DFT results

tetragonal Ba2CoPtN [P4/mmm]
functional: DFT-r2SCAN
remark: not the ground state; doubtful
cell volume: 113.0 Å³
number of formula units Z: 1

Li2SOH2 [Pm]
functional: DFT-HSE06
unit cell volume (Z = 1): 70.92 Å³

α-RuI3 [R-3]
functional: optB88-vdW
cell volume (hexagonal axes): 805.2 Å³
number of formula units Z: 6

B2 Mo0.5W0.5
functional: DFT-r2SCAN
cell volume (2 atoms): 31.55 Å³